Calculations on Sr3Au4Sb2 (space group C2/m) with r2SCAN+rVV10 yield a C44 of 28.0 GPa, a C55 of 35.3 GPa, a C66 of 25.8 GPa, a C15 of -15.1 GPa, a C25 of -22.5 GPa and a C35 of -15.1 GPa.
Calculations on Cs2PdSb2 (space group Cmcm) with r2SCAN+rVV10 shifted to the HSE06 gap yield a long-wavelength limit of the optical refractive index n∞ of 3.01, an electronic contribution to the dielectric constant of 9.08, a 589 nm refractive index of 3.12, a birefringence Δn at long wavelengths of 0.187, a Δn(589 nm) of 0.423 and an E_onset (direct absorption, α = 1/μm) of 1.47 eV.
Calculations on the β-Al0.25In0.5Ga1.25O3/β-Al1.5In0.25Ga0.25O3 heterojunction, strained to β-Ga2O3 (010) with a dielectric-dependent hybrid with spin–orbit coupling yield a ΔEc (β-Al1.5In0.25Ga0.25O3 relative to β-Al0.25In0.5Ga1.25O3) of 1.30 eV, a calculated Eg(β-Al0.25In0.5Ga1.25O3) of 4.58 eV and a calculated Eg(β-Al1.5In0.25Ga0.25O3) of 6.18 eV.
With r2SCAN with spin–orbit coupling, we obtain for holes in Sc2Ti2O7 (space group C2/m) a Seebeck coefficient (1e+18 cm⁻³ doping, 600 K) of 796 uV/K, a Seebeck coefficient (1e+19 cm⁻³ doping, 600 K) of 598 uV/K, a Seebeck coefficient (1e+20 cm⁻³ doping, 600 K) of 400 uV/K and a Seebeck coefficient (1e+21 cm⁻³ doping, 600 K) of 209 uV/K.